First-principles data

| compound | symmetry | theory | remark | result |
|---|---|---|---|---|
| BaSr2CrF8 | P-1 | MACE-MPA-0 (machine-learned potential) | - | volume of the unit cell 211.0 Å³; number of atoms in the cell 12 |
| Ca2Pd3Sb | P63/mmc | PBEsol | - | unit cell volume 234.5 Å³; number of atoms in the cell 12 |
| lutetium monotelluride | P-6m2 | MACE-MPA-0 (machine-learned potential) | - | unit-cell volume 55.44 Å³; number of atoms in the cell 2; volume per atom 27.72 Å³ |
| PbLa2Cl8 | C2/m | r²SCAN+rVV10 | - | cell volume (22 atoms) 554.4 Å³ |
| Sr2Bi2O7 | C2/m | r2SCAN | - | unit cell volume 429.6 Å³; number of atoms in the cell 22 |
| ZnCd2S3 | Cmc21 | PBEsol | - | volume of the conventional unit cell 544.8 Å³; number of formula units Z 4; volume per atom 22.70 Å³ |
| Na16PtSn4Te12 | I23 | HSE06 | - | volume of the unit cell 2044 Å³; number of formula units Z 2 |
| Mn3Ir | Fm-3m | PBEsol | doubtful | unit-cell volume (Z = 4) 197.8 Å³ |
| YBCO-247 (Ba4Y2Cu7O14) | - | r2SCAN | - | unit-cell volume (Z = 2) 756.0 Å³ |
| Ta4Fe5Ge | P4/mmm | PBEsol | - | cell volume V 134.4 Å³; number of formula units Z 1 |
| Sr5AlI5 | C2/m | r²SCAN+rVV10 | - | unit cell volume 937.4 Å³; number of atoms in the cell 22 |
| Ta2CB | P-3m1 | r2SCAN | - | unit cell volume (8 atoms) 98.89 Å³ |
| SrSi2-type barium disilicide | - | SG4 | - | volume of the conventional unit cell 292.7 Å³; number of formula units Z 4 |
| Mg6HgO7 | I4/mmm | r2SCAN | - | cell volume V 290.6 Å³; number of atoms in the cell 28 |
| SrAu3Sb | Cmcm | r²SCAN+rVV10 | - | volume of the conventional unit cell (20 atoms) 478.2 Å³ |
| HgIn4Sb4Se | R3m | PBEsol | - | unit-cell volume (hexagonal axes) 1009 Å³; number of formula units Z 3 |
| 1T-PtSe2 | P-3m1 | rev-vdW-DF2 | - | unit-cell volume (Z = 1) 61.68 Å³ |
| chalcopyrite AgFeSe2 | - | optB88-vdW | - | unit-cell volume 383.0 Å³; number of atoms in the cell 16 |
| CdZnPb2Sb4 | I-4 | r²SCAN+rVV10 | - | volume of the unit cell 546.7 Å³; number of atoms in the cell 16; volume per atom 34.17 Å³ |
| Sr2SbAs3O12 | P-31m | HSE06 | - | unit-cell volume (Z = 2) 465.5 Å³ |
| Th2H(NH2)N2 | Cm | r²SCAN+rVV10 | - | cell volume 199.2 Å³; number of formula units Z 2 |
| Ag4InGe | P-6m2 | PBE | - | unit cell volume 115.3 Å³; number of formula units Z 1 |
| ReIrB2 | Imm2 | r2SCAN | - | volume of the conventional unit cell (8 atoms) 84.24 Å³ |
| gallium niobate | P2/c | PBEsol | - | cell volume V 127.2 Å³; number of atoms in the cell 12 |
| CaCoGe | Pnma | r2SCAN | - | conventional cell volume (Z = 4) 220.8 Å³ |
| PtPdCo2Ge4 | Pm | PET-OMat-S (machine-learned potential) | - | volume of the unit cell 120.5 Å³; number of formula units Z 1 |
| Cs2HfO3 | C2/m | r²SCAN+rVV10 | - | unit-cell volume 445.4 Å³; number of atoms in the cell 24 |
| LaGaO3 | Pm-3m | vdW-DF-C09 | - | conventional cell volume (5 atoms) 58.62 Å³; volume per atom 11.72 Å³ |
| Mg5S4Se | Imm2 | PBEsol | - | unit cell volume (20 atoms) 464.1 Å³ |
| BaPt3Cu2 | P6/mmm | LAK | - | unit-cell volume 114.2 Å³; number of formula units Z 1 |
| Sc6IrSe2 | P-62m | PBEsol | - | volume of the conventional unit cell (Z = 1) 174.8 Å³ |
| La2NiAg | P4/mmm | r2SCAN | - | unit cell volume 99.00 Å³; number of atoms in the cell 4 |